Crystal	Symmetry	Functional	Result
RbBiSTe	R3m	PBEsol	conventional cell volume (hexagonal axes) 390.8 Å³; number of formula units Z 3
V<sub>4</sub>NbCN<sub>4</sub>	R3m	r²SCAN	unit cell volume (hexagonal axes) 274.7 Å³; number of atoms in the cell 30
Cu<sub>3</sub>AgBr<sub>4</sub>	P-43m	GFN1-xTB (tight binding)	volume of the unit cell 208.7 Å³; number of atoms in the cell 8
ordered Ta<sub>1.5</sub>Nb<sub>1.5</sub>CB<sub>2</sub>	P-3m1	r²SCAN	cell volume 141.8 Å³; number of atoms in the cell 12